First-principles data

We ran r2SCAN meta-GGA on cubic NbMo$_{15}$ (space group #221) and found that its energy above the ground-state hull is 0.0 meV per atom, its cohesive energy of the solid is 5.71 eV atom⁻¹, its density of states at the Fermi level is 0.44 per eV per atom, its band-structure Sommerfeld coefficient γ$_{band}$ is 16.6 mJ/(mol K²) and its crystal density is 10.09 g/cm³. When orthorhombic BaMnO$_{2}$Br (space group #63) is calculated with r2SCAN+U, the constant-volume heat capacity (Cv, 50 K) is 38.0 J/(mol K), the constant-volume heat capacity (Cv, 100 K) is 65.5 J/(mol K), the constant-volume heat capacity (Cv, 200 K) is 91.5 J/(mol K), the constant-volume heat capacity (Cv, 298 K) is 105.0 J/(mol K), the constant-volume heat capacity (Cv, 600 K) is 118.5 J/(mol K) and the constant-volume heat capacity (Cv, 1000 K) is 122.5 J/(mol K).